DFT results

[r2SCAN+rVV10] Ba2HgBi2 (Immm): net magnetic moment μ = 0.00 Bohr magnetons per atom
[r2SCAN] In3Cu3Se4Br4 (P-4): net magnetic moment μ = 0.00 Bohr magnetons per atom
[r2SCAN] Bi3LaO4S2 (Pc): net magnetic moment μ = 0.00 Bohr magnetons per atom
[r2SCAN] Mg5Na4Se5Cl4 (I4/mmm): net magnetic moment μ = 0.00 Bohr magnetons per atom
[r2SCAN] ScLiSi (F-43m): net magnetic moment μ = 0.00 Bohr magnetons per atom
[r2SCAN+rVV10] Fr4CdP2 (R-3m): net magnetic moment μ = 0.00 Bohr magnetons per atom
[r2SCAN] SnPdTe (F-43m): net magnetic moment μ = 0.00 Bohr magnetons per atom
[r2SCAN] ordered Rb0.5K0.5TaO3 (Cm): net magnetic moment μ = 0.00 Bohr magnetons per atom
[r2SCAN] AgCs (Fm-3m): net magnetic moment μ = 0.00 Bohr magnetons per atom
[PBE] L21 SnFeRu2: net magnetic moment μ = 1.04 Bohr magnetons per atom [lab value: saturation moment per atom 0.825 μB (Heusler, 77 K, in a field of 7 kOe)]
[r2SCAN] SmNdO3 (Cm) (remark: 4f moments left out): net magnetic moment μ = 0.00 Bohr magnetons per atom
[PBEsol] RuLaP (P63/mmc): net magnetic moment μ = 0.00 Bohr magnetons per atom